DFT results

hexagonal Y2O2S in P-3m1 was studied in PBE, where its unit-cell volume equals 82.95 Å³, its number of atoms in the cell equals 5 and its volume per atom equals 16.59 Å³.
Ti2CrN3 in C2/m was studied in PBE, where its unit-cell volume (Z = 2) equals 112.0 Å³.